Computed values

According to DFT (PBE), tetragonal Pt₂Sb (P4/nmm) has a unit cell volume (6 atoms) of 111.8 Å³ and a volume per atom of 18.64 Å³.
At the SevenNet-l3i5 (machine-learned potential) level, monoclinic SrBa₅Te₂Se₄ (C2/m) shows a unit cell volume of 921.8 Å³, a number of formula units Z of 2 and a volume per atom of 38.41 Å³.
At the PET-OMat-S (machine-learned potential) level, tetragonal Pd₂YB₂C (I4/mmm) shows a unit cell volume of 153.3 Å³, a number of formula units Z of 2 and a volume per atom of 12.77 Å³.
At the r2SCAN+U level, trigonal Mn₅Ni₃ZnF₁₈ (P321) shows a unit cell volume (Z = 1) of 325.1 Å³.